DFT results

Cs$_{2}$RbSnSb$_{2}$ [Ibam] was studied in r2SCAN+rVV10, where its absorption cross section per unit volume of a small sphere in water from 400 to 700 nm equals 12 μm²/μm³ and its absorption cross section per unit volume of a small sphere in water from 700 to 1350 nm equals 4.4 μm²/μm³. Within r²SCAN, SrNb$_{4}$O$_{6}$ [P4/mmm] is found to have a ρ (I ∥ a) at 300 K of 27 micro-ohm cm and a c-axis resistivity at 300 K of 790 micro-ohm cm. Sc$_{4}$FeGa$_{12}$ [Im$\bar{3}$m] was studied in r²SCAN (remark: not an altermagnet), where its transport spin polarization for the optimal current direction equals 0.00 %, its largest altermagnetic splitting between spin-up and spin-down bands equals 0.00 eV and its average AM spin splitting equals 0.000 eV. CsK$_{3}$Ag$_{2}$P$_{2}$ [Pm] was studied in HSE, where its computed minimum vertical gap between the valence and conduction bands equals 1.74 eV and its computed energy gap including spin-orbit interaction equals 1.73 eV. The (010) surface of IrAl3 [Cmcm] (9.5 Å film) was studied in HSE12s (remark: doubtful: it includes the strain energy of another functional's geometry), where its surface energy σ equals 1.60 J/m². Within r²SCAN, Eu$_{2}$Mg$_{3}$H$_{10}$ [C2/m] is found to have a bulk modulus B$_{0}$ of 46 GPa. PtScTaO6 [P42nm] (at 300 K) was studied in r²SCAN, where its cubic anharmonic force as a percentage of the harmonic force at classical thermal displacements equals 14, its percent 4-phonon contribution to τ⁻¹ of heat-carrying phonons equals 4 and its Wigner coherence term as a percentage of total κ$_{L}$ equals 2. Within r²SCAN, Ca2LaPd9 [R-3m] is found to have an imaginary part of the interband dielectric function at 3 eV of 12 and an imaginary part of the interband dielectric function at 5 eV of 6.0. Within r²SCAN, BaCoIn$_{6}$ [P4/mmm] is found to have an electric field gradient (EFG) V$_{zz}$ at barium nuclei of 3.22 ×10²¹ V/m², an electric field gradient asymmetry η at the barium nucleus of 0.00, a Ba NQCC (absolute value) of 18.4 MHz, a frequency of the uppermost Ba NQR line of 9.18 MHz, an electric field gradient (EFG) V$_{zz}$ at cobalt nuclei of 6.43 ×10²¹ V/m² and an electric field gradient asymmetry η at the cobalt nucleus of 0.00. Within MACE-MPA-0 (machine-learned potential), Zr3Ti3Ge2Sb [P-62m] is found to have a G$_{Hill}$ of 71.38 GPa, a VRH-averaged elastic modulus E of 182.7 GPa, an elastic stiffness constant C$_{11}$ of 228.8 GPa, an elastic stiffness constant C$_{12}$ of 99.43 GPa, an elastic stiffness constant C$_{13}$ of 101.8 GPa and an elastic stiffness constant C$_{33}$ of 185.4 GPa. Within HSE, C$_{8}$H$_{6}$N$_{2}$O$_{3}$ [P2$_{1}$/c] is found to have a computed minimum vertical gap between the valence and conduction bands of 2.85 eV and a computed energy gap including spin-orbit interaction of 2.81 eV. H$_{4}$NI [P4/nmm] was studied in rVV10, where its cell volume per atom equals 13.5 Å³/atom. Within SevenNet-0 (machine-learned potential), HfPdGe$_{2}$ [P4/mmm] (remark: without LO-TO splitting) is found to have a top zone-centre optical mode of 176 1/cm. Within r²SCAN, Ag$_{2}$Au$_{9}$Ga [P4/mmm] is found to have a worst-axis ρ$_{0λ}$ of 11.3 ×10⁻¹⁶ Ω m². CdAlSbS [R3m] was studied in r2SCAN and r2SCAN+rVV10, where its ion-clamped dielectric constant equals 7.62, its ionic dielectric constant ε$_{ion}$ equals 3.00, its n equals 2.76, its n$_{max}$ − n$_{min}$ equals 0.041, its below-gap reflectance equals 0.219 and its electronic contribution to the polarizability equals 17.7 Å³ per formula unit. Rb$_{2}$CuRhCl$_{6}$ [Fm$\bar{3}$m] was studied in r²SCAN, where its formation energy from the elements equals -1.39 eV per atom. Within r2SCAN+rVV10 with HSE06 band edges, a TaN(11$\bar{2}$0) (P$\bar{6}$2m)/BaAgSb(11$\bar{2}$0) (P6$_{3}$/mmc) Schottky contact (remark: this method failed a lab check: a barrier's change between two metals on one substrate) is found to have a Φ$_{Bn}$ of 0.52 eV. Y$_{3}$Ge$_{3}$Si$_{2}$ [P$\bar{6}$2m] was studied in r²SCAN, where its average partial charge on yttrium by Bader partitioning equals 1.61 e, its average partial charge on germanium by Bader partitioning equals -0.97 e and its average partial charge on silicon by Bader partitioning equals -0.96 e. Within GGA-PBEsol, CaAg5 [P6/mmm] is found to have a computed band gap of 0.00 eV. KCu$_{2}$MnCl$_{6}$ [C2/c] was studied in r2SCAN+U+rVV10, where its partial DOS of Cu 3d states at E$_{F}$ per eV and Cu atom equals 2.21, its partial DOS of Mn 3d states at E$_{F}$ per eV and Mn atom equals 0.099 and its partial DOS of Cl 3p states at E$_{F}$ per eV and Cl atom equals 0.34. Ti [P6/mmm] (absolute temperature 300 K) was studied in r²SCAN, where its cubic anharmonic force as a percentage of the harmonic force at classical thermal displacements equals 13, its percent 4-phonon contribution to τ⁻¹ of heat-carrying phonons equals 15 and its Wigner coherence term as a percentage of total κ$_{L}$ equals 1. Sc$_{4}$SiC$_{2}$Bi [P$\bar{6}$m2] was studied in r²SCAN, where its imaginary part of the interband dielectric function at 0.5 eV equals 9.5, its imaginary part of the interband dielectric function at 0.75 eV equals 9.1, its imaginary part of the interband dielectric function at 1 eV equals 8.3, its imaginary part of the interband dielectric function at 1.25 eV equals 17, its imaginary part of the interband dielectric function at 1.5 eV equals 24 and its imaginary part of the interband dielectric function at 2 eV equals 15. Within r²SCAN, the (211) surface of Sc4Ir7Si6 [Im-3m] (ending in half a plane of Sc over Si) is found to have a surface energy σ of 2.14 J/m². Within r2SCAN with spin–orbit coupling, electrons in BaIn2Te4 [Cccm] is found to have a thermopower S with 1e+18 carriers/cm³ at 900 K of -505 μV K⁻¹, a thermopower S with 1e+19 carriers/cm³ at 900 K of -317 μV K⁻¹, a thermopower S with 1e+20 carriers/cm³ at 900 K of -165 μV K⁻¹ and a thermopower S with 1e+21 carriers/cm³ at 900 K of -77 μV K⁻¹. BiRu$_{2}$O$_{6}$ [P$\bar{3}$1m] (j: 0.31, double counting: following, bands: pbesol, kelvin: 600) was studied in PBEsol+DMFT at 600 K with J = 0.31 eV, paramagnetic, where its gap in the paramagnetic DMFT spectral function equals 0.0 eV, its DMFT mass enhancement 1/Z equals 1.70, its γ$_{DMFT}$ per f.u. equals 44.0 mJ/(mol K²), its max. long-lived local moment m$_{z}$ (DMFT, PM phase) equals 0.70 Bohr magnetons and its largest DMFT instantaneous local moment m$_{inst}$ along the spin quantisation axis equals 1.69 Bohr magnetons. Within r²SCAN, MgSn(BO3)2 [R-3] is found to have a shear modulus of 90.9 GPa, a tensile modulus of 228 GPa, a Poisson coefficient of 0.25, a D$_{calc}$ of 4.51 g/cm3, a bulk modulus under hydrostatic loading of 148 GPa and a universal anisotropy index (5G_V/G$_{R}$ + K$_{V}$/K$_{R}$ − 6) of 0.70. Ba$_{5}$As$_{2}$PO [Cmc2$_{1}$] was studied in r2SCAN+rVV10, where its energy above the convex hull equals 78 meV atom⁻¹, its cohesive energy equals 4.24 eV per atom and its D$_{calc}$ equals 5.20 g/cm3. Within r2SCAN+rVV10, Al2GeBr8 [C2/m] is found to have an energy above the convex hull of 11 meV atom⁻¹, a cohesive energy of 3.18 eV per atom and a D$_{calc}$ of 3.64 g/cm3. β-Li$_{3}$TaO$_{4}$ was studied in r²SCAN, where its average vibrational frequency of the lithium atoms equals 351 1/cm, its average vibrational frequency of the tantalum atoms equals 180 1/cm and its average vibrational frequency of the oxygen atoms equals 449 1/cm. Within HSE, Ta$_{4}$MoC$_{4}$ [I4/m] is found to have an elastic stiffness constant C$_{33}$ of 732.9 GPa, an elastic stiffness constant C$_{44}$ of 172.2 GPa, a Poisson's ratio (Voigt–Reuss–Hill average) of 0.219, a longitudinal sound velocity v$_{l}$ (polycrystalline) of 6.578 km s⁻¹, an isotropic aggregate V$_{S}$ of 3.944 km s⁻¹ and a θ$_{D}$ from elastic constants of 571.1 K. HfTaC [Pnma] was studied in r²SCAN, where its real part ε$_{1}$ of the complex permittivity for 633 nm light equals 5.5 and its absorptive part ε$_{2}$ of the complex permittivity for 633 nm light equals 18. Within r²SCAN, Ti$_{2}$V$_{2}$C$_{3}$N [R$\bar{3}$m] is found to have a computed band gap of 0.00 eV.